Computed values

Within r2SCAN with HSE06's shift, amorphous Ge20P12In8Se60 (remark: a learned potential made the glass) is found to have a n(1550 nm) of 2.640. TlBiMg2O6 [R3, no. 146] was studied in r2SCAN shifted to the HSE06 gap, where its n(E ⊥ c) at 589 nm equals 2.48 and its refractive index n in the crystallographic c direction at λ = 589 nm equals 2.36. HgZn5S4Te2 [R3, no. 146] (+3% shear strain between [11-20] and [0001]) was studied in r2SCAN meta-GGA, where its lowest optical-branch frequency at the BZ center (negative for an imaginary mode) equals 40.14 cm⁻¹. Within r2SCAN+rVV10 shifted to the HSE06 gap, C17H17NO3 [P21/m, no. 11] is found to have a direct absorption edge (α = 1 μm⁻¹) of 3.01 eV, a theoretical offset of the absorption onset above the band gap of 0.11 eV, a direct absorption edge (α = 10 μm⁻¹) of 3.18 eV, a direct optical absorption coefficient α at λ = 589 nm of 0.00 per μm and an ideal PCE at 0.5 μm absorber thickness (direct transitions only) of 4.0 %. Within r2SCAN meta-GGA, Mg3IrO6 [R-3, no. 148] is found to have an electron effective mass m* of 2.40 m_0. Within r2SCAN meta-GGA, Fe3NiP2 [Pmc21, no. 26] is found to have a bulk resistivity times mean free path along the axis where the product is largest of 35.3 ×10⁻¹⁶ Ω m² and a transport spin polarisation of -8 %. Within r2SCAN meta-GGA, Ca6In5N [R-3c, no. 167] is found to have a plasma frequency of 2.04 eV, a r.m.s. Fermi speed of 3.02 ×10⁵ m/s, a ρλ of 40.0 ×10⁻¹⁶ Ω m², a plasma frequency along the direction where it is lowest of 1.80 eV, a max. plasma freq. of 2.44 eV and a ρ × λ (best axis) of 30.9 ×10⁻¹⁶ Ω m². Within HSE06 + SOC, free holes in Ba4Ta2WO12 [R3m, no. 160] is found to have a peak τ-scaled power factor σS²/τ at 300 K of 18 ×10¹⁰ W/(m K² s), a peak τ-scaled power factor σS²/τ at 600 K of 25 ×10¹⁰ W/(m K² s) and a peak τ-scaled power factor σS²/τ at 900 K of 26 ×10¹⁰ W/(m K² s). La3AgO6 [P2/m, no. 10] was studied in r2SCAN + SOC (remark: The undoped crystal's own electrons and holes change the coefficient by 10 μV/K or more up to 10¹⁸ per cm³ at 900 K, and the second set's often at heavier doping and lower temperature too. Those values hang on the gap, and on giving electrons and holes the same relaxation time. r2SCAN usually makes a gap too narrow. HSE06 gives these bands a gap of 2.47 eV), where its intrinsic carrier concentration at 900 K equals 9e+16 per cm³. SnC2N2Se2 [P-1] was studied in GW (G₀W₀@r2SCAN), where its theoretical minimum direct band gap equals 3.553 eV. Within HSE06 hybrid DFT, a disordered solid solution of (Cu0.75Au0.25)2O [Pn-3m, no. 224] is found to have a theoretical band gap of 1.69 eV. Ba2P7I [P21/m, no. 11] was studied in HSE06 hybrid DFT, where its ε∞ equals 6.21, its optical refractive index equals 2.49, its Δn equals 0.048, its electronic zero-frequency reflectivity R(0) equals 0.183 and its electronic dipole polarizability equals 40.2 Å³ per formula unit. Within HSE06 hybrid DFT, the (001) facet of CaPtP [P213, no. 198] (9.3 Å film) is found to have a density of electronic states g(E) within roughly 0.2 eV on either side of the Fermi level of 0.292 states/eV per atom. 2H-tungsten ditelluride [P63/mmc, no. 194] was studied in r2SCAN+rVV10, where its average volume per atom equals 25.8 Å^3/atom. M-type LuTaO4 [C2/c] was studied in HSE06 hybrid DFT, where its theoretical band gap equals 5.65 eV. Within PBEsol+DMFT at 600 K with a fixed double counting, paramagnetic, Ni2Sb3 [R-3c, no. 167] is found to have a DMFT spectral gap in the paramagnetic state of 0.0 eV, a mass enhancement m*/m from DFT+DMFT of 1.13, a γ per formula unit (DMFT) of 5.8 mJ/(mol K²), a largest single-axis instantaneous local moment from dynamical mean-field theory of 0.96 μB and a largest PM-state long-lived site magnetic moment along one axis calculated with DMFT of 0.05 μB. CuAgAu4 [C2/m, no. 12] was studied in r2SCAN meta-GGA, where its formation energy equals -0.03 eV per atom. Within r2SCAN + SOC, C22H40N10O8 [P-1, no. 2] is found to have a VB spin splitting of 0.00 meV, a k-linear spin-splitting coefficient of the valence band of 0.00 eV Å, a spin-orbit-induced spin splitting in the conduction band of 0.00 meV and a CB spin-splitting coefficient α of 0.00 eV Å. Within r2SCAN + SOC, conduction-band electrons in CdSe (cadmium selenide) [R3m, no. 160] is found to have a peak τ-scaled power factor σS²/τ at 300 K of 1.2 ×10¹⁰ W/(m K² s), a peak τ-scaled power factor σS²/τ at 600 K of 3.4 ×10¹⁰ W/(m K² s) and a peak τ-scaled power factor σS²/τ at 900 K of 6.1 ×10¹⁰ W/(m K² s). Within r2SCAN + SOC, conduction-band electrons in BaSn2O3 [C2/c, no. 15] is found to have a Seebeck coefficient (1e+18 cm⁻³ doping, 900 K) of -672 μV/K, a Seebeck coefficient (1e+19 cm⁻³ doping, 900 K) of -477 μV/K, a Seebeck coefficient (1e+20 cm⁻³ doping, 900 K) of -278 μV/K and a Seebeck coefficient (1e+21 cm⁻³ doping, 900 K) of -85 μV/K. Within r2SCAN meta-GGA, SrPa4O10 [I4/mmm, no. 139] is found to have a total spin mag. moment incl. SO coupling of 1.23 μB per formula unit. La on AlAs(001) was studied in r2SCAN with HSE06 band edges (remark: this method failed a lab check: a barrier's change between two contacts on one III–V crystal; this method failed a lab check: a barrier's change between two nitrides or other such compounds on Si or Ge), where its Schottky barrier height for electrons equals 0.25 eV and its Schottky barrier height for holes equals 1.75 eV. The (010) facet of K2PbSeTe [P21/m, no. 11] (9.0 Å film) was studied in TASK, where its conduction band minimum below the vacuum level equals 0.91 eV. YCuPb [P63/mmc, no. 194] was studied in SevenNet-0 (machine-learned potential), where its C44 equals 22.82 GPa, its Hill-averaged Poisson ratio equals 0.367, its longitudinal sound speed in the polycrystalline material equals 3.249 km/s, its transverse sound velocity vt of the polycrystalline aggregate equals 1.488 km/s and its θD from elastic constants equals 176.1 K. RhIrZnSn [F-43m, no. 216] was studied in r2SCAN meta-GGA, where its average Bader volume per Rh atom equals 16.5 Å³, its average Bader volume per Ir atom equals 19.4 Å³, its average Bader volume per Zn atom equals 10.5 Å³ and its average Bader volume per Sn atom equals 14.0 Å³. a film of BaF2(111) on ZnGeN2(010) was studied in r2SCAN+rVV10, where its separation work equals 0.954 J/m², its minimum distance across the interface d_min equals 1.85 angstrom and its interface dipole (ID) equals -1.84 eV. Within DFT (PBEsol), B2 lanthanum phosphide is found to have a density of electronic states g(E) within roughly 0.2 eV on either side of the Fermi level of 0.455 states/eV per atom and an average band velocity magnitude at EF of 3.701 10⁵ m/s. Within r2SCAN meta-GGA, cubic perovskite AgMgF3 [Pm-3m] is found to have a mean Bader effective charge QB of Ag of 0.81 e, a mean Bader effective charge QB of Mg of 1.79 e and a mean Bader effective charge QB of F of -0.87 e. Cs3Ho3US8 [R-3m, no. 166] was studied in r2SCAN+rVV10, where its average volume per atom equals 30.1 Å^3/atom. Si2SO3 [C2] (C2 order with 38% unlike pairs) was studied in G0W0+BSE, where its exciton binding energy (lowest direct state) equals 1.560 eV, its lowest optically allowed excitonic transition energy equals 6.713 eV and its n at 589 nm including e–h interaction equals 1.703. Within r2SCAN meta-GGA, Cu2WO4 [P-1] is found to have a number of electrons in occupied 3d states per Cu atom of 9.6, an occupied Cu 3d band center relative to the valence band maximum of -1.56 eV, a number of electrons in occupied 5d states per W atom of 3.2, an occupied W 5d band center relative to the valence band maximum of -6.35 eV, a number of electrons in occupied 2p states per O atom of 4.9 and an occupied O 2p band center relative to the valence band maximum of -5.28 eV. Within r2SCAN meta-GGA, Ti2Ta3B6 [Cmmm, no. 65] is found to have an average interband ε₂ between 800 and 2500 nm of 37.